In2WN4 in No. 122 by HSE06 with spin-orbit coupling where it matters, at 300 K → hole density-of-states effective mass (HSE06) 2.71 m₀